Computed values

V3CrRu4 (Im-3m) by DFT-PBEsol => unit-cell volume (16 atoms) 209.2 Å³
tetragonal Cu3BiSe4 (I-42m, No. 121) by DFT (LDA) => volume of the unit cell (16 atoms) 353.6 Å³
tetragonal LaHgGa2Al4 (P4/mmm, No. 123) by MACE-MPA-0 (machine-learned potential) (remark: doubtful: it relaxed to a cell whose proportions differ from the given one's by over 8%) => unit cell volume 163.4 Å³, number of formula units Z 1
monoclinic BaWN3 (C2/m, No. 12) by DFT-HSE06 => unit-cell volume 335.2 Å³, number of formula units Z 4
hexagonal ordered ScIn0.5Ga0.5Se3 (P-6m2, No. 187) by DFT (LDA) => conventional cell volume 248.6 Å³, number of atoms in the cell 10
monoclinic Cs2TlInI4 (P2/m, No. 10) by DFT-PBEsol => cell volume 379.8 Å³, number of atoms in the cell 8
orthorhombic Ta2PdSi2 (Immm, No. 71) by DFT-r2SCAN => conventional cell volume 150.0 Å³, number of formula units Z 2
monoclinic HfO2 (P21/c) by DFT-PBE => cell volume (Z = 4) 141.4 Å³
tetragonal SrPdSn2Ge (I4mm, No. 107) by DFT-r2SCAN => cell volume V 242.5 Å³, number of formula units Z 2
orthorhombic Li2AgBrCl2 (Cmc21, No. 36) by DFT-r2SCAN => cell volume 563.0 Å³, number of formula units Z 4, volume per atom 23.46 Å³
monoclinic Pb3Se2Te (C2/m, No. 12) by DFT-r2SCAN => volume of the unit cell (Z = 2) 375.7 Å³
hexagonal Mg3ZnO4 (P-6m2, No. 187) by SevenNet-l3i5+D3(BJ) (machine-learned potential) => volume of the conventional unit cell 89.52 Å³, number of formula units Z 1, volume per atom 11.19 Å³